Computed values

[r2SCAN] HfRh6In5 in Cmmm: reflectance at a wavelength of 450 nm = 50 %, reflectance at a wavelength of 550 nm = 49 %, reflectance at a wavelength of 633 nm = 48 %, reflectance at a wavelength of 650 nm = 48 %
[r2SCAN] Cu3Ag in I4/mmm: reflectance at a wavelength of 450 nm = 56 %, reflectance at a wavelength of 550 nm = 67 %, reflectance at a wavelength of 633 nm = 75 %, reflectance at a wavelength of 650 nm = 79 %